With r²SCAN, we obtain for trigonal zinc tin nitride (space group P3m1, no. 156) a volume of the conventional unit cell (Z = 1) of 48.68 Å³.
Calculations on orthorhombic La4Se3SF4 (space group Fmm2, no. 42) with r²SCAN yield a volume of the conventional unit cell of 1010 Å³ and a number of formula units Z of 4.
Calculations on LiCaZn4Ga2Al2 (space group C222) with MACE-MPA-0 (machine-learned potential) yield a volume of the conventional unit cell of 375.0 Å³ and a number of atoms in the cell of 20.
Calculations on Ba4SrZr5O15 (space group Cmmm) with rigid-ion Morse (force field) yield a volume of the conventional unit cell (50 atoms) of 734.9 Å³.
With bond-order (force field), we obtain for Cd5Se2Te3 (space group I-4m2) a volume of the conventional unit cell of 625.8 Å³, a number of atoms in the cell of 20 and a volume per atom of 31.29 Å³.
Calculations on monoclinic indium gallium selenide InGa3Se4 (space group Pm, no. 6) with r²SCAN+rVV10 yield a volume of the conventional unit cell of 411.5 Å³ and a number of formula units Z of 2.
With PBEsol, we obtain for L12 TiPd3 a volume of the conventional unit cell of 57.78 Å³ and a number of atoms in the cell of 4.
Calculations on tetragonal iron nickel germanide FeNi6Ge (space group P4/mmm, no. 123) with MACE-MPA-0 (machine-learned potential) yield a volume of the conventional unit cell of 90.41 Å³ and a number of formula units Z of 1.